Experimental results

[lab-measured] V3Si (Cr3Si type, Pm-3n, Z = 2, alloy containing 0.29 at.% B): unit cell volume = 105.5 Å³